With r2SCAN, we obtain for cubic SnAgLi2 (Fm-3m) (cell parameters taken from Rh2AgSn) (remark: doubtful: two programs disagree under PBEsol) an electron-phonon coupling strength λ of 0.607.